Calculated properties

NaCdAs (P4/nmm) was studied in r2SCAN+rVV10, where its hole mass in the heaviest direction equals 1.37 mₑ, its holes' distance to the next band at their edge equals 0.00 eV, its electrons' least distance to the next band, among the states near their edge equals 1.20 eV, its holes' least distance to the next band, among the states near their edge equals 0.00 eV, its mean mass of the heavier carrier equals 0.38 mₑ and its contrast between the electrons' and the holes' directions equals 2.4.
Within r2SCAN+rVV10, TlLaSe2 (No. 166) is found to have a hole mass in the heaviest direction of 0.48 mₑ, a holes' distance to the next band at their edge of 1.06 eV, an electrons' least distance to the next band, among the states near their edge of 0.27 eV, a holes' least distance to the next band, among the states near their edge of 0.97 eV, a distance from the electrons' edge to the other spin's of 0.00 eV and a distance from the holes' edge to the other spin's of 0.00 eV.